First-principles data

amorphous Ge34In5Te61
functional: r2SCAN+rVV10
remark: a learned potential made the glass
density: 5.535 g/cm³
Young's modulus: 25.808 GPa
mean coordination: 2.854
mean bond length: 2.737 Å
formation energy: 0.007 eV/atom

sodium tetratungstate in P-1, triclinic
functional: DFT-r2SCAN
density: 5.96 g/cm³
energy above competing phases: 71 meV/atom
cohesive energy: 5.98 eV/atom

ZrSi in P21/c, no spin
functional: DFT-r2SCAN
density: 5.34 g/cm³
cohesive energy: 5.83 eV/atom
states at Fermi level: 0.385 per eV per atom
experiment: ZrSi (phase not stated): density = 5.56 g/cm³ (X-ray)

Sr2Pt3Si5 in Ibam, orthorhombic
functional: DFT-r2SCAN
density: 8.26 g/cm³
energy above competing phases: -2 meV/atom
cohesive energy: 5.24 eV/atom
states at Fermi level: 0.28 per eV per atom

In6Si2O7 in P-3, trigonal
functional: DFT-r2SCAN
density: 4.89 g/cm³
energy above competing phases: 105 meV/atom
cohesive energy: 4.63 eV/atom

La2CoHfO6 in P21/c
functional: r2SCAN+U+rVV10
density: 7.73 g/cm³
energy above competing phases: -6 meV/atom

MoWS2Te2 in P-6m2, hexagonal
functional: rev-vdW-DF2
density: 7.765 g/cm³
mean distance to the nearest neighbour: 2.579 Å
lattice constant a: 3.335 Å
lattice constant c: 13.30 Å
mean distance from the W site to its 6 nearest neighbours: 2.455 Å

Ag15ZnSiP15N32 in I-4, tetragonal
functional: r2SCANh
density: 6.23 g/cm³
energy above competing phases: 129 meV/atom

CdSnAsP in I212121, orthorhombic
functional: r2SCAN+rVV10
density: 5.27 g/cm³
energy above competing phases: 4 meV/atom
cohesive energy: 3.02 eV/atom

Sr2SnO4 in Fddd
functional: DFT-r2SCAN
density: 4.808 g/cm³
mean distance to the nearest neighbour: 2.113 Å
lattice constant a: 6.841 Å
lattice constant b: 11.02 Å
lattice constant c: 13.12 Å
mean distance from Sn to its 4 nearest neighbours: 1.967 Å

MgSiTeO5 in P212121, orthorhombic
functional: r2SCAN+rVV10
density: 4.44 g/cm³
energy above competing phases: 120 meV/atom
cohesive energy: 5.19 eV/atom

Be12SiB6 in Pmm2
functional: DFT-r2SCAN
density: 2.21 g/cm³
energy above competing phases: 85 meV/atom
cohesive energy: 4.57 eV/atom
states at Fermi level: 0.11 per eV per atom